Calculated properties

revPBE gives Sc1 Zr3 [#221] a volume of the unit cell of 95.10 Å³ and a number of formula units Z of 1. BEEF-vdW gives ScNi4In [Cmmm] a volume of the unit cell (Z = 2) of 179.6 Å³. r2SCAN gives ordered Cs0.5K0.5MgSb0.5As0.5 [#44] a volume of the unit cell of 781.6 Å³ and a number of atoms in the cell of 24. r2SCAN predicts that Ga2 Ir1 Ni1 [#123] has a volume of the unit cell (4 atoms) of 51.68 Å³ and a volume per atom of 12.92 Å³. PET-OMat-S (machine-learned potential) predicts that C1 Ge3 Si4 [#38] has a volume of the unit cell (16 atoms) of 297.2 Å³. EAM (force field) gives Co1 Ni4 Pd3 [#123] a volume of the unit cell of 101.0 Å³ and a number of formula units Z of 1. r2SCAN gives SrPtO3 [Pm-3m] a volume of the unit cell of 63.55 Å³, a number of formula units Z of 1 and a volume per atom of 12.71 Å³. r2SCAN gives N6 Ra1 [#15] a volume of the unit cell of 514.4 Å³ and a number of atoms in the cell of 28. PBEsol predicts that Au1 O2 Sb1 [#11] has a volume of the unit cell (8 atoms) of 126.4 Å³. r2SCAN+rVV10 gives P2O3 [Fd-3m] a volume of the unit cell of 1297 Å³ and a number of atoms in the cell of 80. rSCAN gives B2 CdY a volume of the unit cell (Z = 1) of 52.08 Å³. PBE predicts that F6 Ge1 Pb1 [#166] has a volume of the unit cell (hexagonal axes, Z = 3) of 326.6 Å³. r2SCAN+U gives Fe1 Ga1 Mn1 O4 [#74] a volume of the unit cell (28 atoms) of 306.6 Å³. PBE gives MgZnF4 [I41md] a volume of the unit cell of 283.1 Å³ and a number of formula units Z of 4. PBEsol gives MnPt2Cu6 [C2/m] (remark: not the ground state) a volume of the unit cell (Z = 2) of 223.4 Å³. PET-OMat-S (machine-learned potential) gives Bi1 Sb4 Sn5 [#139] a volume of the unit cell (Z = 2) of 601.8 Å³. MACE-MPA-0 (machine-learned potential) predicts that CaAl2HfO6 [R32] has a volume of the unit cell (hexagonal axes) of 302.3 Å³ and a number of atoms in the cell of 30. PBEsol predicts that Fe1 Pd1 [#221] (remark: not the ground state) has a volume of the unit cell of 26.95 Å³, a number of formula units Z of 1 and a volume per atom of 13.48 Å³. r2SCAN predicts that Mg1 Rb2 Se4 Si1 [#121] has a volume of the unit cell of 461.4 Å³ and a number of formula units Z of 2. PET-OMat-S (machine-learned potential) predicts that ordered InSb0.25As0.5P0.25 [#111] has a volume of the unit cell (8 atoms) of 244.0 Å³. LDA predicts that CuZnAs [Cmcm] has a volume of the unit cell (12 atoms) of 183.9 Å³. r2SCAN gives SrAg2GeS4 [Pmn21] a volume of the unit cell of 384.7 Å³ and a number of atoms in the cell of 16. r2SCAN+rVV10 gives Br5 Cs1 Sr2 [#140] a volume of the unit cell (Z = 4) of 1080 Å³. PBEsol gives Ca3As2P [P-62m] a volume of the unit cell (12 atoms) of 298.2 Å³.